Simulation summary

NaZnPO₄ (P2₁/c), O self-interstitial (Oᵢ) by r2SCAN with HSE06 band edges => no. of unpaired e⁻ (charge +1) 1, no. of unpaired e⁻ (charge 0) 0.00, no. of unpaired e⁻ (charge -1) 1, no. of unpaired e⁻ (charge -2) 0.00
MgNH (P6/m), substitutional Si impurity at the N site (SiN), 6k position, fractional coordinates 0.08, 0.35, 0.5 by r2SCAN with HSE06 band edges (remark: further charges may be stable) => no. of unpaired e⁻ (charge +3) 0.00, no. of unpaired e⁻ (charge +1) 0.00, no. of unpaired e⁻ (charge 0) 1, no. of unpaired e⁻ (charge -1) 0.00
wurtzite-derived Mg₂PN₃, Mg vacancy (VMg) by r2SCAN with HSE06 band edges (remark: further charges may be stable) => no. of unpaired e⁻ (charge -1) 1, no. of unpaired e⁻ (charge -2) 0.00
Sr7Zr(BO3)6 (R-3), Zr vacancy by r2SCAN with HSE06 band edges => no. of unpaired e⁻ (charge -3) 1, no. of unpaired e⁻ (charge -4) 0.00